{"formula": "triclinic CuO₁₄S₂Te₂Y₂", "sg": "P-1, No. 2", "case": "V_O× center, 2i site at (0.14, 0.74, 0.94), O-rich conditions", "xc": "DFT-r2SCAN", "unrelaxed formation energy [eV]": 2.99, "change of net moment [μB]": 0.0}
{"formula": "orthorhombic Ni₂SnTm₆", "sg": "Immm, No. 71", "xc": "DFT-r2SCAN", "states at the Fermi level per eV per atom of its element (Tm 5d)": 0.78, "states at the Fermi level per eV per atom of its element (Ni 3d)": 0.30, "states at the Fermi level per eV per atom of its element (Sn 5s)": 0.030, "states at the Fermi level per eV per atom of its element (Sn 5p)": 0.19}
{"formula": "hexagonal GaN₂Sc₄Sn", "sg": "P-6m2, No. 187", "xc": "DFT-r2SCAN", "field gradient Vzz (Ga) [×10²¹ V/m²]": -18.5, "field gradient's asymmetry (Ga)": 0.00, "quadrupole coupling size (Ga) [MHz]": 76.6, "highest NQR line (Ga) [MHz]": 38.3, "field gradient Vzz (Sn) [×10²¹ V/m²]": -32.8, "field gradient's asymmetry (Sn)": 0.00}
{"formula": "tetragonal AgCuIn₂S₄", "sg": "I-42m, No. 121", "xc": "DFT-PBEsol", "lowest optical phonon at the zone centre (negative if imaginary) [cm⁻¹]": 49.00, "mean lattice thermal conductivity at 300 K [W/(m K)]": 3.834, "lattice thermal conductivity across the c axis at 300 K [W/(m K)]": 4.121, "mean lattice thermal conductivity at 300 K with a single isotope of each element [W/(m K)]": 3.851}
{"formula": "cubic Li", "sg": "Im-3m, No. 229", "xc": "DFT-r2SCAN", "computed band gap [eV]": 0.00, "experiment": "band gap 0 eV (bcc, a metal, no gap)"}
{"formula": "tetragonal AgOSc₂Y", "sg": "P4/mmm, No. 123", "xc": "DFT-r2SCAN", "nearest neighbours (Sc–O) [Å]": 2.21, "nearest neighbours (Y–O) [Å]": 2.36, "nearest neighbours (Y–Ag) [Å]": 3.12}
{"formula": "trigonal BiMnO₆Pa", "sg": "P312, No. 149", "xc": "r2SCAN+U", "nearest neighbours (Mn–O) [Å]": 1.94, "nearest neighbours (Pa–O) [Å]": 2.20, "nearest neighbours (Bi–O) [Å]": 2.32}
{"formula": "La2NiO4", "sg": "Cmce", "xc": "r2SCAN+U", "density [g/cm³]": 6.96, "energy above competing phases [meV/atom]": 10, "experiment": "La2NiO4 (Fmmm): density 7.02 g/cm³ (powder, 298 K, from literature cell parameters, X-ray density)"}
{"formula": "orthorhombic AgBi₂InS₅", "sg": "Cmc2₁, No. 36", "case": "N_S center, 4a position with (x, y, z) = (0, 0.15, 0.92)", "xc": "r2SCAN with HSE06 band edges", "remark": "further charges may be stable", "transition level above valence band (+1/-1) [eV]": 0.42, "transition level below conduction band (+1/-1) [eV]": 1.44}
{"formula": "triclinic Cs₂In₂O₁₆Te₆", "sg": "P-1, No. 2", "xc": "r2SCAN shifted to the HSE06 gap", "onset of direct absorption at 1 per μm [eV]": 4.44, "computed onset above band gap [eV]": 0.08, "onset of direct absorption at 10 per μm [eV]": 4.91, "direct absorption at 589 nm [per μm]": 0.00, "efficiency of an ideal solar cell 0.5 μm thick by direct absorption [%]": 0.0}
{"formula": "AgVS2", "sg": "R3m", "case": "on the lattice of NaVS2", "xc": "SCAN", "largest spin moment on one atom [μB]": 1.850}
{"formula": "orthorhombic Ga₂PtSr", "sg": "Cmcm, No. 63", "xc": "DFT-r2SCAN", "states at the Fermi level per eV per atom of its element (Sr 4d)": 0.44, "states at the Fermi level per eV per atom of its element (Pt 5d)": 0.24, "states at the Fermi level per eV per atom of its element (Ga 4s)": 0.050, "states at the Fermi level per eV per atom of its element (Ga 4p)": 0.49}
{"formula": "orthorhombic MnPt₃Rh", "sg": "Cmcm, No. 63", "xc": "DFT-r2SCAN", "computed band gap [eV]": 0.00}
{"formula": "tetragonal FeNi₂Rh₅", "sg": "I4/mmm, No. 139", "xc": "DFT-r2SCAN", "plasma frequency [eV]": 5.11, "rms Fermi velocity [×10⁵ m/s]": 3.67, "resistivity times mean free path [×10⁻¹⁶ Ω m²]": 7.82, "lowest plasma frequency [eV]": 4.75, "highest plasma frequency [eV]": 5.29, "resistivity times mean free path along best axis [×10⁻¹⁶ Ω m²]": 7.37}
{"formula": "rhombohedral Co₂IrPt", "sg": "R-3m, No. 166", "xc": "DFT-r2SCAN", "sizes of spin moments (with spin-orbit coupling, Co) [μB]": 2.11, "sizes of spin moments (with spin-orbit coupling, Ir) [μB]": 0.49, "sizes of spin moments (with spin-orbit coupling, Pt) [μB]": 0.30, "net spin moment (with spin-orbit coupling) [μB per formula unit]": 4.72}
{"formula": "orthorhombic O₄SnZr", "sg": "Cmmm, No. 65", "case": "(130) surface plane", "xc": "DFT-r2SCAN", "surface energy [J/m²]": 1.46}
{"formula": "YPt2Zn", "sg": "Pnma", "xc": "DFT-r2SCAN", "formation energy [eV per atom]": -0.99}
{"formula": "beta1-NiZn", "xc": "DFT-r2SCAN", "permittivity at 633 nm (ε1)": -8.6, "permittivity at 633 nm (ε2)": 14}
{"formula": "hexagonal FeHf₆Zn₂", "sg": "P-62m, No. 189", "xc": "DFT-r2SCAN", "formation energy [eV per atom]": -0.10}
{"formula": "orthorhombic Ag₇Ga₂Zn₃", "sg": "Fmmm, No. 69", "xc": "DFT-r2SCAN", "states at the Fermi level [per eV per atom]": 0.28}
{"formula": "orthorhombic O₄Pr₂SiTe", "xc": "DFT-r2SCAN", "elastic constant (C44) [GPa]": 55.4, "elastic constant (C55) [GPa]": 50.7, "elastic constant (C66) [GPa]": 50.8}
{"formula": "tetragonal Au₄BaInZn", "sg": "I-4m2, No. 119", "xc": "DFT-PBEsol", "elastic constant C33 [GPa]": 147.7, "elastic constant C44 [GPa]": 19.32, "Poisson's ratio (Hill average)": 0.369, "longitudinal speed of sound in a polycrystal [km/s]": 3.092, "transverse speed of sound in a polycrystal [km/s]": 1.409, "elastic Debye temperature [K]": 172.8}
{"formula": "orthorhombic Fe₂Mg₃O₇", "sg": "Cmc2₁, No. 36", "case": "T/K = 300", "xc": "r2SCAN+U", "median free path (heat carriers) [nm]": 24, "median speed (heat carriers) [km/s]": 3.9, "median lifetime (heat carriers) [ps]": 5.5}
{"formula": "trigonal CI₂Lu₂", "sg": "P-3m1, No. 164", "xc": "r2SCAN+rVV10 shifted to the HSE06 gap", "refractive index at 589 nm (across c)": 3.07, "refractive index at 589 nm (along c)": 2.91}
{"formula": "rhombohedral B₃Ga₄P₇", "sg": "R3m, No. 160", "xc": "B3PW91", "computed smallest direct gap [eV]": 2.344}
{"formula": "monoclinic Bi", "sg": "C2/m, No. 12", "case": "(010) surface plane", "xc": "r2SCAN+rVV10", "remark": "perhaps lowered by a distortion", "surface energy [J/m²]": 0.43, "experiment": "Bi (phase not stated): mean surface energy 0.55 J/m² (523 K)"}
{"formula": "rhombohedral NbS₂", "sg": "R-3m, No. 166", "xc": "LDA (VWN)", "computed band gap [eV]": 0.00, "experiment": "NbS2 (phase not stated): band gap 0 eV (a metal, no gap)"}
{"formula": "Th2S5", "sg": "Pbcn", "xc": "DFT-r2SCAN", "hole Frohlich coupling": 1.24, "hole polaron binding [meV]": 40, "hole polaron mass [m_e]": 0.78, "mean longitudinal polar phonon [meV]": 32}
{"formula": "hexagonal FeSb₂Y₆", "sg": "P-62m, No. 189", "case": "(10-10) surface plane", "xc": "DFT-r2SCAN", "work function [eV]": 3.06}
{"formula": "cubic VW₃", "sg": "Fm-3m, No. 225", "xc": "DFT-r2SCAN", "density of states within about 0.2 eV of the Fermi level [states/eV per atom]": 0.389, "mean Fermi velocity [10⁵ m/s]": 7.238}
{"formula": "cubic La₂Hf₂O₇(110)/tetragonal CuGaS₂(110)", "xc": "r2SCAN+rVV10", "work of separation [J/m²]": 0.793, "shortest distance across [Å]": 1.85, "interface dipole [eV]": -1.34}
{"formula": "orthorhombic Au₉Ga₂La₃", "sg": "Immm, No. 71", "xc": "DFT-r2SCAN", "mean Bader charge (La) [e]": 1.71, "mean Bader charge (Au) [e]": -0.66, "mean Bader charge (Ga) [e]": 0.39}